GGA-PBEsol predicts that Ag3Ga2AlSeS5 in P1 has a unit-cell volume (Z = 2) of 512.6 Å³. r2SCAN meta-GGA predicts that ordered Cs0.5Rb0.5LaSiO4 in P21 has a cell volume (28 atoms) of 420.8 Å³. HSE06 hybrid DFT gives Y2ZrScP2 in Immm a volume of the unit cell of 249.7 Å³, a number of atoms in the cell of 12 and a volume per atom of 20.81 Å³. HSE06 hybrid DFT gives Bi3SbSi6S18 in P3 a volume of the conventional unit cell of 759.5 Å³ and a number of atoms in the cell of 28.